According to HISS+SOC, LaNiAl4Ge2 in R-3m, no. 166 ((0001) in-plane biaxial strain of -2%) has a cell volume per atom of 18.7 Å³ per atom.
At the r2SCAN+rVV10 level, a (001) slab of BiTiNbO6 in Pna2_1, no. 33 shows a surface energy γ of 0.97 J m-2.
According to r²SCAN, LaZn3As3 in Ama2, no. 40 has a centroid of the occupied As 4s PDOS (E_VBM = 0) of -10.96 eV, an occupation n_4p per As atom of 4.4 and a centroid of the occupied As 4p PDOS (E_VBM = 0) of -2.72 eV.
At the HSE06 level, Sr3ScHf2O9 in P-3m1 shows a calculated energy gap for one spin direction of 5.94 eV.
According to r2SCAN with HSE06 band edges, C on O's site in Zn4P6ON12 in I-43m (in equilibrium with the phases into which the crystal would decompose) has an E_form at the VBM (q = +2) of 3.75 eV, an E_form at the VBM (q = +1) of 3.14 eV, an E_form at the VBM (q = 0) of 3.87 eV, an E_form at the VBM (q = -1) of 5.50 eV and an E_form at the VBM (q = -2) of 8.35 eV.
According to r²SCAN, Zr2Pd3Au2 in C2/m, no. 12 has a DOS at the Fermi level of 0.38 per eV per atom.
According to r²SCAN, BaCa2Ag2Sn2 in R-3m, no. 166 has an average Bader volume of Ba of 30.8 Å³, an average Bader volume of Ca of 16.2 Å³, an average Bader volume of Ag of 30.8 Å³ and an average Bader volume of Sn of 42.7 Å³.
According to r²SCAN, BaPb2IF5 in P4/nmm has an energy above the convex hull of 0.0 meV atom⁻¹, an energy of cohesion of 4.32 eV atom⁻¹, a mass density of 7.02 g/cm^3 and an energy of formation including the spin-orbit interaction of -2.764 eV atom⁻¹.